Compound & Symmetry & System & Theory & RPA-corrected oxygen vacancy formation energy [eV] \\
\hline
zinc tin oxide (Zn4Sn4O11) & P1 & neutral oxygen vacancy & r2SCAN with the RPA's correction & 3.05 \\